r²SCAN+rVV10 gives orthorhombic PdSi(101) on a monoclinic Lu2SiO5(20-1) substrate a shortest film–substrate distance of 1.69 Å and an interfacial dipole shift of 1.20 eV.
HSE06 gives hole-type charge carriers in half-Heusler NdPdBi a maximum power factor divided by relaxation time at 300 K of 7.2 ×10¹⁰ W/(m K² s), a maximum power factor divided by relaxation time at 600 K of 19 ×10¹⁰ W/(m K² s) and a maximum power factor divided by relaxation time at 900 K of 32 ×10¹⁰ W/(m K² s).
PBEsol predicts that SrCa2Ga9 (R-3m) (remark: doubtful) has an average volume per atom of 20.1 A^3/atom.
RPA@r²SCAN predicts that TiPH (F-43m) has a formation energy per atom of -0.07 eV atom⁻¹.